## B2 LuHg
PBE+D3(BJ) results
volume of the unit cell (2 atoms): 47.06 Å³

## α-GeS
rev-vdW-DF2 results
volume of the unit cell: 167.2 Å³
number of formula units Z: 4

## Ga2CO (P-6m2)
GGA-PBE results
volume of the unit cell (4 atoms): 48.10 Å³

## BaAu3Si2 (Pnma)
r²SCAN results
volume of the unit cell (24 atoms): 534.7 Å³

## Hf4Zn2In5 (P2/m)
r²SCAN results
volume of the unit cell: 224.0 Å³
number of formula units Z: 1

## Mg2CuF8 (C2/m)
SevenNet-l3i5 (machine-learned potential) results
volume of the unit cell (22 atoms): 255.5 Å³

## Ca2SnO4 (Pbam)
r2SCAN+rVV10 results
volume of the unit cell: 180.5 Å³
number of atoms in the cell: 14

## SrPdZnGa (Cm)
GGA-PBEsol results
remark: doubtful: it relaxed to a cell whose proportions differ from the given one's by over 8%
volume of the unit cell: 177.9 Å³
number of formula units Z: 2

## BaNi2Ge2O7 (I4/mmm)
HSE results
remark: not the ground state
volume of the unit cell: 256.1 Å³
number of formula units Z: 2

## Pb2ThO4 (R-3m)
r2SCAN+U results
volume of the unit cell (hexagonal axes): 403.0 Å³
number of atoms in the cell: 21
volume per atom: 19.19 Å³

## BaAl2O4 (Ama2)
r²SCAN results
volume of the unit cell: 415.6 Å³
number of formula units Z: 4

## AgTlSe (Pnma)
r²SCAN results
volume of the unit cell: 297.3 Å³
number of formula units Z: 4
volume per atom: 24.77 Å³

## Pt5ZnSi (P4/mmm)
PET-OMat-S (machine-learned potential) results
volume of the unit cell (Z = 1): 108.6 Å³
volume per atom: 15.52 Å³

## AuBiTe2 (P3m1)
PBE+D3(BJ) results
volume of the unit cell (4 atoms): 130.5 Å³

## Tb10In3Sb3 (P-62m)
r2SCAN+rVV10 results
volume of the unit cell (Z = 1): 451.2 Å³

## NbAs2 (C2/m)
CHGNet 0.3.0 (machine-learned potential) results
volume of the unit cell (12 atoms): 224.7 Å³

## Ag2InGaSSe3 (P1)
HISS results
volume of the unit cell (8 atoms): 203.1 Å³

## Ca2NI (P6_3/mmc)
r2SCAN+rVV10 results
volume of the unit cell (8 atoms): 179.3 Å³
volume per atom: 22.41 Å³

## WRu2Ni (P4/mmm)
GGA-PBEsol results
volume of the unit cell (Z = 1): 52.57 Å³

## LiAg (R-3m)
MACE-MPA-0 (machine-learned potential) results
volume of the unit cell (hexagonal axes): 96.54 Å³
number of atoms in the cell: 6

## CrSeBr (Amm2)
r2SCAN+rVV10 results
volume of the unit cell: 555.4 Å³
number of formula units Z: 8

## NdRu2Ge2 (I4/mmm)
GGA-PBEsol results
volume of the unit cell (Z = 2): 178.9 Å³
volume per atom: 17.89 Å³

## Sr2Co2O5 (P4/mmm)
CHGNet 0.3.0 (machine-learned potential) results
volume of the unit cell (9 atoms): 117.1 Å³

## SiGeO4 (Cmmm)
PET-OMAD-S (machine-learned potential) results
volume of the unit cell: 103.4 Å³
number of formula units Z: 2

## FeRuIr4 (Pmmm)
r²SCAN results
volume of the unit cell: 82.68 Å³
number of formula units Z: 1

## UFeS3 (Cmcm)
SevenNet-l3i5 (machine-learned potential) results
volume of the unit cell: 332.9 Å³
number of atoms in the cell: 20

## Mn2InGa (P4/mmm)
GGA-PBEsol results
volume of the unit cell: 58.36 Å³
number of formula units Z: 1

## MoAu2 (C2/c)
GGA-PBEsol results
volume of the unit cell (12 atoms): 195.0 Å³

## Ti2AlC (R-3m)
r²SCAN results
volume of the unit cell (hexagonal axes, Z = 3): 167.0 Å³

## ZrCo2P2 (I4/mmm)
r²SCAN results
volume of the unit cell (Z = 2): 126.5 Å³
volume per atom: 12.65 Å³

## La2FeVO6 (P4/mmm)
MACE-MPA-0 (machine-learned potential) results
volume of the unit cell: 124.0 Å³
number of atoms in the cell: 10

## PbSiI6 (C2)
PBE+D3(BJ) results
volume of the unit cell (Z = 2): 626.7 Å³